Simulation summary

| Compound | Symmetry | Method | Result |
|---|---|---|---|
| Ti3S | No. 63 | r²SCAN | unit cell volume 240.0 Å³; number of atoms in the cell 16; volume per atom 15.00 Å³ |
| TiIr2NiSi4 | No. 6 | PBEsol | unit cell volume (8 atoms) 109.9 Å³; volume per atom 13.74 Å³ |